DFT results

Compound; Space group; Case; Functional; Remark; Result
Ti2MoMn3; P4/mmm; -; r2SCAN; -; electronic DOS at the Fermi energy 0.41 per eV per atom
orthorhombic Li2Au; Pnma, #62; -; r2SCAN; -; "ratio of absorption cross-section to particle volume for a small sphere suspended in water at wavelengths of 400 to 700 nm 31 μm²/μm³; ratio of absorption cross-section to particle volume for a small sphere suspended in water at wavelengths of 700 to 1350 nm 3.8 μm²/μm³"
monoclinic vanadium phosphorus trisulfide; C2/m, #12; -; r2SCAN+rVV10; -; net spin moment 0.00 μB/atom
K2Pt(NO2)4Cl2; P21/c; -; r2SCAN; -; ΔH_f -0.76 eV atom⁻¹
cubic Fe2MnPd; Fm-3m, #225; -; HSE06; -; net spin moment 2.65 μB/atom
ZrTiIr; I4mm; -; r2SCAN; -; bulk modulus 170 GPa
orthorhombic ordered Mg0.25Zn0.75O; Pmn21, #31; magnesium-site vacancy (VMg); r2SCAN with HSE06 band edges; further charges may be stable; "no-phonon line energy for electron trapping by the defect in charge state -1 1.36 eV; E_rel (e⁻ capture at q = -1) 0.55 eV; ⟨ħω⟩ (e⁻ capture, initial q = -1) 52 meV; lower limit on the Huang–Rhys factor for electron capture by a center of charge -1 10.4; classical barrier for nonradiative electron capture in the -1 charge state 0.30 eV; luminescence band maximum for radiative capture of an electron by the defect with charge -1 0.81 eV"
Na2PtO2 (010) [Immm] deposited on BaHBr (001) [P4/nmm]; -; -; r2SCAN+rVV10; -; "work of separation 0.49 J m-2; shortest distance across the interface 2.92 Å; potential step due to the interface dipole -1.22 eV"
tetragonal La2AgGa; P4/mmm, #123; -; r2SCAN; -; "elastic constant C11 74.6 GPa; elastic constant C12 39.0 GPa; elastic constant C13 45.6 GPa; elastic constant C33 81.7 GPa; elastic constant C44 26.0 GPa; elastic constant C66 33.1 GPa"
tetragonal CaAu2O4; I41/a, #88; chlorine incorporated on the oxygen sublattice (ClO); HSE06; -; "ε(+1/0) − E_v 2.52 eV; E_c − ε(+1/0) 0.83 eV; ε(0/-1) − E_v 2.96 eV; E_c − ε(0/-1) 0.39 eV"
trigonal Sr3InTi2O9; P-3m1, #164; -; r2SCAN; -; "resistivity–mean free path product along the worst axis 53.9 ×10⁻¹⁶ Ω m²; spin polarization P of the electric current -99 %"
trigonal Rb3NaCr2Br9; P-3m1, #164; -; r2SCAN+U+rVV10; -; "m* of holes parallel to the (001) plane 1.9 m₀; hole effective mass along [001] 2.8 m₀"
triclinic Cr(SO4)F; P-1, #2; -; r2SCAN+U shifted to the HSE06 gap; -; "threshold energy for direct absorption of 1 per micrometer 4.87 eV; computed absorption edge offset above E_g 0.09 eV; threshold energy for direct absorption of 10 per micrometer 5.38 eV; optical absorption coefficient for vertical transitions at a wavelength of 589 nm 0.00 per μm; limiting efficiency of a 0.5-micrometre-thick solar cell based on the direct absorption spectrum 0.0 %"
orthorhombic Ca5Al2Sb6; Pbam, #55; antimony-site vacancy (VSb), Wyckoff position 4h (0.02, 0.4, 0.5), at the chemical potential limit most favourable to the defect; r2SCAN+rVV10 with HSE06 band edges; -; formation energy (E_F = E_g/2) 1.08 eV
hexagonal La6FeGe2; P-62m, #189; -; r2SCAN; -; maximum integrated spin magnetization within an atomic sphere 2.70 Bohr magnetons
rhombohedral HgZn6Se7; R3m, #160; -; optB88-vdW; doubtful: it includes the strain energy of another functional's geometry; ΔH_f -0.61 eV atom⁻¹
monoclinic MnHfO4; P2/c, #13; -; r2SCAN+U shifted to the HSE06 gap; -; "refractive index along the b axis at 589 nm 2.43; RI at 589 nm (37° from the c axis) 2.45; refractive index for 589 nm light polarised at an angle of 44° to the a-axis 2.58"
orthorhombic Y2OS2; Cmc21, #36; -; MACE-MPA-0+D3(BJ) (machine-learned potential); without LO-TO splitting; highest optical phonon frequency at Γ 411 cm-1
amorphous TaYO4 on 4H-SiC; -; -; r2SCAN; a learned potential made the glass; "dielectric layer mass density 6.546 g cm⁻³; insulator's high-frequency relative permittivity ε_∞ 3.909"
La2S3; Pnma; Sm on La's site, site 4c at 0.26 0.25 0.96; HSE06; "further charges may be stable; 4f levels left out"; "ε(+2/0) − E_v 0.08 eV; E_c − ε(+2/0) 1.65 eV"
orthorhombic Ti6MoCo5; Immm, #71; -; r2SCAN; -; ΔH_f -0.35 eV atom⁻¹
monoclinic AgZrVO5; C2/c, #15; -; r2SCAN; -; "d_NN(V–O) 1.70 Å; d_NN(Zr–O) 2.03 Å; d_NN(Ag–O) 2.22 Å"
orthorhombic WGeO4; Pnna, #52; -; r2SCAN; -; d_max from W to its first coordination shell 2.085 Å
cubic Ba3Cu4Al4; I-43m, #217; -; r2SCAN; -; "Ba 5p orbital occupancy per atom 5.9; occupied Ba 5p band center relative to the Fermi level -13.76 eV; Cu 3d orbital occupancy per atom 9.8; occupied Cu 3d band center relative to the Fermi level -3.14 eV; Al 3p orbital occupancy per atom 2.8; occupied Al 3p band center relative to the Fermi level -2.44 eV"
Cmcm ZrSi(010) on Fdd2 Ag2O3(010); -; -; r2SCAN+rVV10; -; "shortest distance across the interface 1.65 Å; potential step due to the interface dipole -1.56 eV"
tetragonal NiGeTaO6; P42nm, #102; -; r2SCAN+U shifted to the HSE06 gap; -; "computed absorption edge offset above E_g 0.05 eV; threshold energy for direct absorption of 10 per micrometer 1.89 eV; optical absorption coefficient for vertical transitions at a wavelength of 589 nm 11 per μm; limiting efficiency of a 0.5-micrometre-thick solar cell based on the direct absorption spectrum 27.3 %"
tetragonal tin tetrafluoride; I4/mmm, #139; -; r2SCAN+rVV10; -; max. principal κ_L (300 K, BTE, r2SCAN) 8.03 W/(m K)
cubic Rb2TlGaF6; Fm-3m, #225; -; r2SCAN; -; "d_NN(Ga–F) 1.90 Å; d_NN(Tl–F) 2.61 Å; d_NN(Rb–F) 3.21 Å"
cubic TiCrNiAl; F-43m, #216; under uniaxial strain of +1.2% in the [001] direction; PBEsol; -; lowest zone-center optical phonon frequency (negative if imaginary) 213.6 cm-1
orthorhombic BaLuAgSe2S; Cmcm, #63; -; r2SCAN+rVV10; -; "formation energy relative to the convex hull 3 meV atom⁻¹; cohesion energy 4.89 eV atom⁻¹; volumetric mass density 6.77 g cm⁻³"
cubic LiZrPtGa; F-43m, #216; -; SCAN+rVV10; -; m_e* 2.01 m₀
monoclinic Sn2Ge2Si3; Cm, #8; -; HSE06; -; computed energy gap between occupied and unoccupied states 0.000 eV